Simulation summary

Q: What does r2SCAN meta-GGA give for orthorhombic AlSiO₂N (Pca2₁, no. 29)?
A: The volume of the conventional unit cell (Z = 4) is 249.4 Å³.

Task: estimate the r2SCAN+rVV10 result for FrCeCdSe3 (Cmcm).
Answer: unit-cell volume 806.9 Å³, number of formula units Z 4 and volume per atom 33.62 Å³

Q: What does r2SCAN meta-GGA give for tetragonal Ca122 (CaFe₂As₂) (I4/mmm, no. 139)?
A: The unit cell volume is 185.8 Å³ and the number of formula units Z is 2.

Task: estimate the r2SCAN meta-GGA result for Ba2HfTaO6 (P-3m1).
Answer: cell volume V 423.9 Å³, number of formula units Z 3 and volume per atom 14.13 Å³

Task: estimate the r2SCAN+rVV10 result for orthorhombic Y₂CuTe (Cmcm, no. 63).
Answer: cell volume (Z = 4) 403.2 Å³

Task: estimate the HSE06 hybrid DFT result for orthorhombic MgIn₂SnAs₄ (Fmm2, no. 42).
Answer: conventional cell volume (32 atoms) 895.7 Å³

Task: estimate the optB88-vdW result for tetragonal AuBiO₂ (P4mm, no. 99).
Answer: cell volume (4 atoms) 63.76 Å³

Q: What does DFT (PBEsol) give for cubic perovskite sodium antimonate?
A: The unit cell volume (5 atoms) is 60.66 Å³ and the volume per atom is 12.13 Å³.

Task: estimate the vdW-DF-cx result for CsSnI3 (Pnma) (remark: it relaxed far from the starting structure).
Answer: unit cell volume 904.4 Å³ and number of atoms in the cell 20

Task: estimate the DFT (PBEsol) result for orthorhombic Ir₂CuZn₃ (Cmmm, no. 65).
Answer: unit cell volume (12 atoms) 157.2 Å³

Task: estimate the vdW-DF3-opt2 result for brucite (magnesium hydroxide).
Answer: conventional cell volume (5 atoms) 40.15 Å³

Q: What does BEEF-vdW give for orthorhombic Y₂Al (Pnma, no. 62)?
A: The unit cell volume is 317.5 Å³ and the number of atoms in the cell is 12.

Q: What does r2SCAN+SOC give for rhombohedral BaMgPdAl (R3m, no. 160)?
A: The conventional cell volume (hexagonal axes) is 327.8 Å³ and the number of atoms in the cell is 12.

Q: What does MEAM (force field) give for Fe7Co4Ni3 (P4/mmm)?
A: The cell volume is 162.1 Å³ and the number of atoms in the cell is 14.

Task: estimate the MACE-MPA-0 (machine-learned potential) result for rhombohedral Zr₂MnZn₃ (R3̄m, no. 166).
Answer: volume of the conventional unit cell (hexagonal axes, 18 atoms) 297.7 Å³

Task: estimate the DFT (PBEsol) result for rhombohedral MgHf₂C (R3m, no. 160).
Answer: unit cell volume (hexagonal axes, Z = 3) 214.2 Å³

Task: estimate the MACE-MPA-0 (machine-learned potential) result for triclinic Mg₂AgPd₃Al₄ (P1, no. 1).
Answer: unit cell volume (Z = 1) 167.5 Å³

Task: estimate the r2SCAN meta-GGA result for monoclinic Fe₅Ir (C2/m, no. 12).
Answer: cell volume (Z = 2) 148.0 Å³

Task: estimate the GAM result for tetragonal SrCoRuGe₂ (I4̄m2, no. 119).
Answer: cell volume (10 atoms) 188.7 Å³ and volume per atom 18.87 Å³

Q: What does AM05 give for tetragonal NaBiTe₂ (P4/mmm, no. 123)?
A: The unit cell volume (Z = 1) is 124.8 Å³.

Q: What does r2SCAN meta-GGA give for cubic Ga₄BiAs₃ (P4̄3m, no. 215)?
A: The cell volume (Z = 1) is 199.1 Å³ and the volume per atom is 24.88 Å³.

Task: estimate the MACE-MPA-0+D3(BJ) (machine-learned potential) result for monoclinic RbK₅Cl₆ (C2/m, no. 12).
Answer: unit-cell volume 760.9 Å³ and number of formula units Z 2

Task: estimate the r2SCAN meta-GGA result for Pt10Au3Zn3 (Pmma).
Answer: conventional cell volume 490.9 Å³ and number of atoms in the cell 32

Task: estimate the HSE06 hybrid DFT result for tetragonal Ca₂HfTiO₆ (I4/m, no. 87).
Answer: cell volume 239.5 Å³ and number of atoms in the cell 20

Q: What does r2SCAN+U give for monoclinic Mg₃ZnV₈O₁₆ (C2, no. 5)?
A: The volume of the conventional unit cell is 598.1 Å³ and the number of atoms in the cell is 56.

Task: estimate the DFT (PBEsol) result for orthorhombic TaNbCN (Pmm2, no. 25).
Answer: unit cell volume 86.33 Å³, number of formula units Z 2 and volume per atom 10.79 Å³

Task: estimate the GAM result for orthorhombic Ta₉Cu (Cmmm, no. 65).
Answer: unit-cell volume 357.1 Å³, number of formula units Z 2 and volume per atom 17.86 Å³

Q: What does HSE06 hybrid DFT give for Na3Bi (P-3c1)?
A: The volume of the conventional unit cell is 739.5 Å³ and the number of atoms in the cell is 24.

Q: What does r2SCAN+rVV10 give for orthorhombic FrH₂I (Pmmn, no. 59)?
A: The unit cell volume (Z = 2) is 252.9 Å³.

Q: What does r2SCAN meta-GGA give for monoclinic Sr₂La₂Cr₃MoO₁₂ (C2/m, no. 12)?
A: The unit cell volume is 474.0 Å³ and the number of atoms in the cell is 40.

Task: estimate the HSE06 hybrid DFT result for SrBaO4 (C2/m).
Answer: cell volume (12 atoms) 183.6 Å³

Q: What does r2SCAN meta-GGA give for monoclinic Mg₂HgZnTe₃S (Cm, no. 8)?
A: The unit cell volume is 479.2 Å³ and the number of formula units Z is 2.